Q: What does DFT (r2SCAN) give for the (110) surface of GaVO$_4$ (gallium vanadate) (Cmcm, orthorhombic) (on: cation) (remark: with the H2O split)?
A: The E$_{ads}$ (H$_2$O, metal/metalloid ion site) is -2.47 eV.